{"formula": "Ga₂SrTe₄", "sg": "Cccm", "xc": "DFT-r2SCAN", "conventional cell volume [Å³]": 947.0, "number of formula units Z": 4}
{"formula": "MgSc₂S₄ (magnesium scandium sulfide)", "sg": "Fd-3m", "xc": "MACE-MPA-0 (machine-learned potential)", "conventional cell volume [Å³]": 1231, "number of formula units Z": 8}
{"formula": "Hg₃Mg₂Te₅", "sg": "F222", "xc": "DFT-r2SCAN", "conventional cell volume (40 atoms) [Å³]": 1391}
{"formula": "La₄Pd₂Ru", "sg": "C2/m", "xc": "DFT-r2SCAN", "conventional cell volume (14 atoms) [Å³]": 395.1, "volume per atom [Å³]": 28.22}
{"formula": "Se₁₀Sn₃Zr₂", "sg": "C2/m", "xc": "r²SCAN+D3(BJ)", "conventional cell volume [Å³]": 785.4, "number of atoms in the cell": 30}
{"formula": "AgIn₂Sc₃Se₈", "sg": "R3m", "xc": "DFT-r2SCAN", "conventional cell volume (hexagonal axes) [Å³]": 1080, "number of formula units Z": 3}
{"formula": "In₄Ni₂Pt", "sg": "R-3m", "xc": "DFT-PBEsol", "conventional cell volume (hexagonal axes) [Å³]": 397.1, "number of formula units Z": 3, "volume per atom [Å³]": 18.91}
{"formula": "Br₂CsMn₂Sb", "sg": "P-1", "xc": "r²SCAN+rVV10", "conventional cell volume (48 atoms) [Å³]": 1570}
{"formula": "Ge₃O₁₄Sc₄Si", "sg": "R-3m", "xc": "DFT-r2SCAN", "conventional cell volume (hexagonal axes, 66 atoms) [Å³]": 652.5}
{"formula": "TlSbSe2", "sg": "P21/m", "xc": "DFT-PBE", "conventional cell volume (Z = 4) [Å³]": 478.7}
{"formula": "Al₂Cu₄Ru", "sg": "I4mm", "xc": "MACE-MPA-0 (machine-learned potential)", "conventional cell volume (Z = 2) [Å³]": 184.0}
{"formula": "BaLa₂O₄", "sg": "Fd-3m", "xc": "DFT-r2SCAN", "conventional cell volume (Z = 8) [Å³]": 1155}